Within r2SCAN with HSE06 band edges, F on O's site in TlVO(SO4)2 (P212121) (site 4a at 0.21 0.23 0.62) (remark: further charges may be stable) is found to have a transition level above valence band (+1/0) of 1.65 eV and a transition level below conduction band (+1/0) of 1.07 eV.
A Sb-for-Ge substitution (Sb_Ge) in Zr3GeO8 (I-42m) was studied in r2SCAN with HSE06 band edges, where its transition level above valence band (+1/-1) equals 3.97 eV and its transition level below conduction band (+1/-1) equals 1.75 eV.
Within DD-RSH-CAM, a Cu interstitial (Cu_i) in enargite-type copper(I) tetrathiophosphate is found to have a transition level above valence band (+1/-1) of 2.02 eV and a transition level below conduction band (+1/-1) of 0.56 eV.
A defect pair of a Cl-for-O substitution and an Ag-for-Zn substitution (Cl_O–Ag_Zn) in wurtzite zinc(II) oxide was studied in PBE0, where its transition level above valence band (+1/0) equals 1.10 eV.
Within DD-RSH-CAM, N on S's site in Cu2BeSiS4 (I-42m) is found to have a transition level above valence band (0/-1) of 1.16 eV and a transition level below conduction band (0/-1) of 2.13 eV.
Within r2SCAN+rVV10 with HSE06 band edges, a Nb-for-Mo substitution (Nb_Mo) in alpha-hafnium molybdate is found to have a transition level above valence band (+3/+2) of 0.06 eV, a transition level below conduction band (+3/+2) of 4.61 eV, a transition level above valence band (+2/+1) of 1.35 eV, a transition level below conduction band (+2/+1) of 3.31 eV, a transition level above valence band (+1/-1) of 1.54 eV and a transition level below conduction band (+1/-1) of 3.13 eV.
Within r2SCAN with HSE06 band edges, an O interstitial (O_i) in Ba4Ga2O7 (P21/c) (remark: further charges may be stable) is found to have a transition level above valence band (+1/0) of 0.87 eV, a transition level below conduction band (+1/0) of 4.17 eV, a transition level above valence band (0/-2) of 2.00 eV and a transition level below conduction band (0/-2) of 3.05 eV.
Within DD-RSH-CAM, the Se vacancy (V_Se) in CdInPSe (R3m) is found to have a transition level above valence band (+2/0) of 0.93 eV and a transition level below conduction band (+2/0) of 0.63 eV.
An O-for-Cl substitution (O_Cl) in gold monochloride (I41/amd) was studied in r2SCAN+rVV10 with HSE06 band edges, where its transition level above valence band (0/-1) equals 0.91 eV and its transition level below conduction band (0/-1) equals 1.24 eV.
A Se-on-Cd antisite (Se_Cd) in Mg2CdSe3 (Cc) was studied in r2SCAN+rVV10 with HSE06 band edges, where its transition level above valence band (-1/-2) equals 2.21 eV and its transition level below conduction band (-1/-2) equals 0.68 eV.
A Li-for-Zn substitution (Li_Zn) in MgZnSn2As4 (I-4) was studied in r2SCAN+rVV10 with HSE06 band edges, where its transition level above valence band (0/-1) equals 0.02 eV and its transition level below conduction band (0/-1) equals 0.95 eV.
Within hybrid DFT (HSE06), Li in an interstitial position (Li_i) in 4H-germanium is found to have a transition level above valence band (+1/0) of 0.57 eV and a transition level below conduction band (+1/0) of 0.00 eV. As measured, Ge (Fd-3m) has a defect level below the conduction band of 0.0093 eV (for Li, donor, interstitial).
Within hybrid DFT (HSE06), interstitial As in SrAs2O6 (P-31m) is found to have a transition level above valence band (0/-1) of 4.68 eV and a transition level below conduction band (0/-1) of 0.91 eV.
A defect pair of F in an interstitial position and a N-for-O substitution (F_i–N_O) in indium gallium zinc oxide (P2/m) (an ordered alloy) was studied in DFT (r2SCAN) (remark: N_O–F_i(+1) can rearrange into a lower defect; the host may rearrange around N_O–F_i(+1); N_O–F_i(0) can rearrange into a lower defect; the host may rearrange around N_O–F_i(0); N_O–F_i can rearrange into a lower defect), where its transition level above valence band (+1/0) equals 0.92 eV.
Within hybrid DFT (HSE06), a S-for-F substitution (S_F) in orthorhombic barium difluoride (Pnma) (site 4c at 0.47 0.25 0.83) (remark: further charges may be stable) is found to have a transition level above valence band (+3/+2) of 2.51 eV, a transition level below conduction band (+3/+2) of 6.61 eV, a transition level above valence band (+2/+1) of 2.52 eV, a transition level below conduction band (+2/+1) of 6.60 eV, a transition level above valence band (+1/0) of 3.28 eV and a transition level below conduction band (+1/0) of 5.84 eV.
Within hybrid DFT (HSE06), a Cl-for-O substitution (Cl_O) in Sc3GaO6 (R-3) (site 18f at 0.03 0.21 0.4) is found to have a transition level above valence band (+1/-1) of 5.31 eV and a transition level below conduction band (+1/-1) of 0.95 eV.
Interstitial Ga in In2GaF5 (C2/c) was studied in hybrid DFT (HSE06), where its transition level above valence band (+3/+1) equals 0.76 eV, its transition level below conduction band (+3/+1) equals 2.15 eV, its transition level above valence band (+1/0) equals 2.01 eV, its transition level below conduction band (+1/0) equals 0.90 eV, its transition level above valence band (0/-1) equals 2.04 eV and its transition level below conduction band (0/-1) equals 0.87 eV.
A Si-for-Sb substitution (Si_Sb) in hexagonal perovskite Ba3MgSb2O9 was studied in hybrid DFT (HSE06), where its transition level above valence band (+1/0) equals 1.20 eV, its transition level below conduction band (+1/0) equals 3.62 eV, its transition level above valence band (0/-1) equals 1.47 eV and its transition level below conduction band (0/-1) equals 3.35 eV.
Within r2SCAN+rVV10 with HSE06 band edges, a P-on-Si antisite (P_Si) in Sr2GaSiP (P21/m) (remark: further charges may be stable) is found to have a transition level above valence band (+1/0) of 0.43 eV and a transition level below conduction band (+1/0) of 0.01 eV.
Within hybrid DFT (HSE06), a Se interstitial (Se_i) in ordered Cd0.5Zn0.5Se (I-42d) is found to have a transition level above valence band (+2/+1) of 0.28 eV, a transition level below conduction band (+2/+1) of 1.63 eV, a transition level above valence band (+1/0) of 0.40 eV and a transition level below conduction band (+1/0) of 1.51 eV.
Within DD-RSH-CAM, Li on Ca's site in Sr6CaZr(BO3)6 (R-3) is found to have a transition level above valence band (+2/+1) of 0.87 eV, a transition level below conduction band (+2/+1) of 7.41 eV, a transition level above valence band (+1/-1) of 2.54 eV and a transition level below conduction band (+1/-1) of 5.74 eV.
Within r2SCAN with HSE06 band edges, W on In's site in In6WO12 (R-3) (remark: further charges may be stable) is found to have a transition level above valence band (+3/+2) of 2.88 eV.
A Mg-for-Cu substitution (Mg_Cu) in Cu2CdSiSeS3 (Cm) was studied in hybrid DFT (HSE06), where its transition level above valence band (+1/0) equals 2.06 eV and its transition level below conduction band (+1/0) equals 0.03 eV.
Within DD-RSH-CAM, a Pb-for-Bi substitution (Pb_Bi) in bismuthinite (bismuth trisulfide) (Pnma) (site 4c at 0.01 0.25 0.17) (remark: further charges may be stable) is found to have a transition level above valence band (+3/+1) of 0.39 eV, a transition level below conduction band (+3/+1) of 1.54 eV, a transition level above valence band (+1/-1) of 0.83 eV and a transition level below conduction band (+1/-1) of 1.10 eV.